Calculated properties

1. Ag<sub>2</sub>CuAsTe<sub>4</sub> (space group I-4, #82), under biaxial strain of +1% in the (110) plane: LDA calculated electronic band gap 0.00 eV